Simulation summary

formula & symmetry & system & method & remark & total magnetization for charge state q = -3 [μB] \\
\hline
monoclinic HfO2 & P21/c & Ba on Hf's site next to W on Hf's site & HSE06 hybrid DFT & some electrons of Ba_Hf–W_Hf(-3) may be the host's own & 1 \\